Calculated properties

SevenNet-l3i5 (machine-learned potential) run on BaSnF6 [R-3m] finished: conventional cell volume (hexagonal axes) = 382.7 Å³, number of formula units Z = 3
r2SCAN+D3(BJ)-ATM run on In2Al [I4/mcm] finished: conventional cell volume (Z = 4) = 275.7 Å³